Computed values

* TlCrO4F [#12]: r2SCAN Tl 6s orbital occupancy per atom 0.6, normalized first moment of the occupied Tl 6s projected density of states about the VBM -5.60 eV, Tl 6p orbital occupancy per atom 0.6, normalized first moment of the occupied Tl 6p projected density of states about the VBM -3.42 eV, Cr 3d orbital occupancy per atom 3.9, normalized first moment of the occupied Cr 3d projected density of states about the VBM -3.42 eV
* PmTbIn2Te4 (promethium terbium indium telluride) [#10]: r²SCAN+rVV10 N(EF) with SOC 0.03 per eV per atom
* Ag3Si [Pmm2]: PET-MAD-S 1.6 (machine-learned potential) wavenumber of the lowest-lying optical phonon at the Brillouin zone centre (negative if imaginary) 45.24 1/cm
* CuAuGa2O4 [P-6m2], Ga on Cu's site: r²SCAN with HSE06 band edges (remark: further charges may be stable) ZPL of the conduction-band-to-defect transition (initial charge state +1) 0.77 eV, reorganisation energy λ for electron capture by a centre of charge +1 0.23 eV, average vibrational quantum for electron capture by a centre of charge +1 61 meV, lower bound on the HR factor for electron capture at charge +1 3.9, classical electron capture barrier ΔEb (initial charge +1) 0.30 eV, vertical emission energy for radiative electron capture by the +1 state 0.54 eV
* SnCdSe2 (tin cadmium selenide) [#59]: rVV10 mean atomic volume 29.5 A^3/atom
* InGaTe3 (indium gallium telluride) [#9]: r²SCAN + SOC VB spin splitting 0.00 meV, valence-band linear Rashba/Dresselhaus spin-splitting coefficient 0.26 eV Å, SOC-induced conduction-band spin splitting 22 meV
* LiNbSe3 (lithium niobium selenide) [#9]: r2SCAN electron DOS effective mass 4.0 mₑ, effective DOS Nc (T = 300 K) 2e+20 cm⁻³, gap to the next-higher conduction band 0.07 eV, mh 0.88 mₑ, mdh* 0.91 mₑ, effective density of states at the valence band edge at room temperature 2.2e+19 cm⁻³
* Cs2CuAuBr2Cl4 [#139]: r²SCAN+rVV10 Cs 5p orbital occupancy per atom 6.0, normalized first moment of the occupied Cs 5p projected density of states about the VBM -7.25 eV, Cu 3d orbital occupancy per atom 9.6, normalized first moment of the occupied Cu 3d projected density of states about the VBM -1.50 eV, Au 5d orbital occupancy per atom 9.2, normalized first moment of the occupied Au 5d projected density of states about the VBM -4.18 eV
* K2NiF4-type K2MnF4: PBEsol+DMFT largest persistent d-electron local moment in the paramagnet 4.909 Bohr magnetons, maximum short-time (τ = 0) d-shell moment 4.918 Bohr magnetons
* α-CdSO4 [#31]: LDA ΔEf -1.67 eV per atom; vs experiment: formation enthalpy -933 kJ/mol (orthorhombic, 298 K)
* BaAuH2 (barium gold hydride) [#14]: r2SCAN distance to the convex hull 15 meV atom⁻¹, cohesive energy of the solid 3.07 eV per atom, ρ_calc 7.52 g/cc, formation energy with SOC -0.535 eV per atom
* CsKBi2O5 [P1]: PBEsol (remark: doubtful) hole effective mass (harmonic mean over directions) 1.343 mₑ
* intermetallic CaNiCuGa [#160]: r2SCAN theoretical band gap Eg 0.00 eV
* Y6IrTe5 (yttrium iridium telluride) [#12]: r²SCAN+rVV10 C46 9.9 GPa
* BaCaCdSb2 (barium calcium cadmium antimonide) [#36], 121Sb Mössbauer spectrum: r²SCAN+rVV10 mean IS (vs. InSb) 0.98 mm/s
* AsP3 [#8]: r²SCAN + SOC VB spin splitting 0.00 meV, SOC-induced conduction-band spin splitting 23 meV